First-principles data

We ran DFT (PBEsol) on monoclinic Pt4GeSi3 [P21, No. 4] and found that its cell volume is 243.4 Å³ and its number of formula units Z is 2.
We ran r2SCAN meta-GGA on monoclinic calcium tantalum niobium nitride Ca4TaNbN6 [C2, No. 5] and found that its volume of the conventional unit cell is 308.8 Å³ and its number of formula units Z is 2.
We ran DFT (PBEsol) on trigonal cadmium mercury zinc selenide CdHgZnSe3 [P3m1, No. 156] and found that its unit cell volume is 158.9 Å³ and its number of formula units Z is 1.
When Ag2H6SeSO10 [P1] is calculated with DFT (PBEsol), the unit-cell volume (Z = 1) is 230.2 Å³.
We ran MS-B86bl on tetragonal IrAgSn4 intermetallic [P4/mmm, No. 123] and found that its volume of the conventional unit cell is 138.9 Å³ and its number of atoms in the cell is 6.
When rhombohedral lithium gold nitride Li7Au2N3 [R-3m, No. 166] is calculated with MACE-MPA-0+D3(BJ) (machine-learned potential), the conventional cell volume (hexagonal axes, Z = 3) is 403.7 Å³.
We ran rVV10 on monoclinic C12H8N4O2 [C2/m, No. 12] and found that its unit cell volume is 490.8 Å³ and its number of formula units Z is 2.
When trigonal rubidium mercury scandium fluoride RbHgScF6 [P312, No. 149] is calculated with r2SCAN+rVV10, the unit cell volume is 167.4 Å³, the number of atoms in the cell is 9 and the volume per atom is 18.60 Å³.
When Ta3Mo5 [Amm2] is calculated with HSE06 hybrid DFT, the volume of the unit cell (16 atoms) is 260.4 Å³.
When Heusler VFe2Ga is calculated with r2SCAN meta-GGA, the unit-cell volume (Z = 4) is 184.3 Å³ and the volume per atom is 11.52 Å³.
We ran SevenNet-l3i5+D3(BJ) (machine-learned potential) on cubic cesium thallium bismuth bromide Cs2TlBiBr6 [Fm-3m, No. 225] and found that its unit-cell volume (Z = 4) is 1682 Å³.
When rhombohedral cadmium mercury zinc sulfide Cd2HgZnS4 [R3m, No. 160] is calculated with PET-MAD-S 1.6 (machine-learned potential), the unit cell volume (hexagonal axes, 24 atoms) is 576.9 Å³.
When Ba5O4 [I4/m] is calculated with DFT (PBEsol), the unit cell volume (Z = 2) is 421.4 Å³ and the volume per atom is 23.41 Å³.
When Mg3ZnSSe3 [R3m] is calculated with PET-OMat-S (machine-learned potential), the cell volume (hexagonal axes) is 603.3 Å³ and the number of formula units Z is 3.
When orthorhombic mercury zinc telluride HgZn2Te3 [Imm2, No. 44] is calculated with DFT (PBEsol), the cell volume is 358.7 Å³ and the number of formula units Z is 2.
We ran r2SCAN+rVV10 on glaserite-type Cs3NaMo2O8 and found that its unit cell volume (14 atoms) is 276.9 Å³ and its volume per atom is 19.78 Å³.